Simulation summary

(10-14)-oriented trigonal C3 Ca2 Mg1 O9 surface in P-3c1, #165 by band alignment in G0W0 (on r²SCAN's bands) => ionisation energy of the most stable surface (G₀W₀) 8.73 eV, E_vac − E_CBM (G0W0, most stable face) -0.09 eV